DFT-r2SCAN gives Y4CoNi3 (Pmm2, no. 25) a bulk modulus B_0 of 73 GPa.
r2SCAN+D3(BJ) gives WMo2S4Te2 (Cm, no. 8) a bulk modulus B_0 of 51 GPa.
DFT-r2SCAN gives FeCo4Al (P3m1, no. 156) a bulk modulus B_0 of 186 GPa.
DFT-r2SCAN predicts that Cr5Al8 (R3m, no. 160) has a bulk modulus B_0 of 92 GPa.